Computed values

Calculations on Ag$_{2}$GaLi (Fm$\bar{3}$m) with rSCAN yield a unit cell volume of 250.0 Å³, a number of atoms in the cell of 16 and a volume per atom of 15.63 Å³. With rev-vdW-DF2, we obtain for CsICl4 (I4/mcm) a conventional cell volume of 894.5 Å³, a number of formula units Z of 4 and a volume per atom of 37.27 Å³. Calculations on Cd$_{4}$Hg$_{2}$SSe$_{4}$Te (Cm) with HSE03 yield a unit cell volume (24 atoms) of 710.8 Å³. With r2SCAN, we obtain for InRbTe$_{2}$ (I4/mcm) a unit cell volume (16 atoms) of 599.0 Å³. Calculations on GeCu3 (P63/mmc) with LDA yield a unit cell volume (8 atoms) of 95.38 Å³. With PBE+D3, we obtain for AlBP2 (P-6m2) a volume of the unit cell of 84.81 Å³, a number of atoms in the cell of 4 and a volume per atom of 21.20 Å³. With r2SCAN, we obtain for Li4MgTe3 (Ibca) a unit-cell volume of 1670 Å³, a number of atoms in the cell of 64 and a volume per atom of 26.10 Å³. With SevenNet-0 (machine-learned potential), we obtain for As$_{2}$LaPd$_{2}$Sr (Imm2) a unit cell volume of 559.7 Å³ and a number of formula units Z of 4. Calculations on EuF$_{4}$Sr (P4/mmm) with r2SCAN yield a unit cell volume (6 atoms) of 97.50 Å³. Calculations on ordered Sn$_{0.8}$Ge$_{0.2}$Se$_{2}$ (P$\bar{3}$m1) with MACE-MPA-0+D3(BJ) (machine-learned potential) yield a volume of the unit cell (15 atoms) of 374.3 Å³. Calculations on FeLuNSe (P4/mmm) with OFR2 (remark: not the ground state) yield a volume of the conventional unit cell (Z = 1) of 62.27 Å³ and a volume per atom of 15.57 Å³. With r2SCAN, we obtain for BaCaCsH$_{3}$S (I4mm) a conventional cell volume of 351.3 Å³ and a number of formula units Z of 2. Calculations on La$_{2}$PtSi (P2$_{1}$/m) with vdW-DF3-opt1 yield a cell volume (Z = 2) of 200.8 Å³ and a volume per atom of 25.10 Å³. Calculations on BiCo$_{2}$Zr$_{5}$ (I4/mcm) with r2SCAN yield a volume of the unit cell (Z = 4) of 658.6 Å³. Calculations on mu-phase Fe$_{6}$Ta$_{7}$ with EAM (force field) yield a cell volume V (hexagonal axes, 39 atoms) of 563.5 Å³ and a volume per atom of 14.45 Å³. With r2SCAN, we obtain for CuO$_{4}$Tm$_{2}$ (Cmce) a unit-cell volume (Z = 4) of 336.3 Å³. Calculations on CO$_{2}$Ti$_{2}$ (Pmn2$_{1}$) with r2SCAN+rVV10 yield a cell volume V (40 atoms) of 411.2 Å³ and a volume per atom of 10.28 Å³. With r2SCAN+D3(BJ), we obtain for Cu$_{4}$N$_{4}$Sn (P$\bar{4}$3m) a cell volume (Z = 1) of 105.8 Å³. With HSE06+D3, we obtain for Bi$_{2}$S$_{4}$Zn (P$\bar{3}$m1) a unit cell volume (Z = 2) of 372.9 Å³. With r2SCAN+rVV10, we obtain for lithium tetrachlorogallate (P2$_{1}$/c) a unit cell volume (24 atoms) of 558.5 Å³. Calculations on C6H4Cl2O2 (P21/c) with r2SCAN+rVV10 yield a conventional cell volume (Z = 4) of 650.2 Å³. With r2SCAN, we obtain for Cl$_{2}$HfSe (R3m) a conventional cell volume (hexagonal axes, Z = 3) of 245.8 Å³. Calculations on Sb$_{2}$Zn (Pna2$_{1}$) with PBEsol yield a unit cell volume of 366.1 Å³ and a number of formula units Z of 4. Calculations on ScInS2 (R3m) with BLYP yield a volume of the unit cell (hexagonal axes) of 298.4 Å³, a number of atoms in the cell of 12 and a volume per atom of 24.86 Å³. With PBE+D3(BJ), we obtain for Ti2Cl3I3 (Pm) a cell volume of 235.8 Å³ and a number of atoms in the cell of 8. Calculations on Ba$_{2}$HPt (P3m1) with r2SCAN+rVV10 yield a unit cell volume (Z = 1) of 127.2 Å³. With PET-MAD-S 1.6 (machine-learned potential), we obtain for ordered Cs$_{0.2}$Rb$_{0.8}$Br (Immm) a volume of the conventional unit cell of 864.4 Å³ and a number of atoms in the cell of 20. With HSE06, we obtain for AgC$_{2}$Rb (P4$_{2}$/mmc) a cell volume of 226.9 Å³ and a number of atoms in the cell of 8. With r2SCAN, we obtain for Cs2SeO4 (Fmmm) a unit-cell volume of 486.2 Å³ and a number of formula units Z of 4. Calculations on S$_{2}$Sb$_{2}$Se (Immm) with r2SCAN0 yield a unit cell volume (10 atoms) of 266.7 Å³ and a volume per atom of 26.67 Å³. With HSE06, we obtain for CrMo$_{2}$Ru$_{6}$Si$_{3}$ (Immm) (remark: doubtful: the cell isn't fully relaxed) a unit cell volume (24 atoms) of 321.0 Å³. Calculations on La$_{2}$S$_{5}$Sn (Pbam) with PBEsol yield a volume of the unit cell (Z = 2) of 349.0 Å³.